When TaAl2 (Fm-3m, no. 225) is calculated with r²SCAN, the unit-cell volume (12 atoms) is 242.3 Å³.